Calculated properties

| crystal | symmetry | method | optical constant k of the film at 365 nm | real part of the film's complex refractive index at 365 nm |
|---|---|---|---|---|
| lautite (CuAsS) | - | r2SCAN, with independent particles | 2.11 | 2.87 |
| Ca2Pd4In3 | Cmce | r2SCAN, with independent particles | 2.14 | 1.49 |